DFT results

Within r2SCAN+rVV10, TlV3O9 [Cc] is found to have a cell volume V of 871.5 Å³ and a number of atoms in the cell of 52.